Calculated properties

Q: What does PBEsol+DMFT at 600 K give for MnScO$_{3}$ [P6$_{3}$cm, #185] (double counting: following, bands: pbesol, kelvin: 600)?
A: The magnetic ions' share of the states at the poorer edge of that gap is 62 %.

Q: What does PBEsol+DMFT at 600 K give for Pb$_{2}$MnO$_{4}$ [P-42$_{1}$c, #114]?
A: The magnetic ions' share of the states at the poorer edge of that gap is 39 %.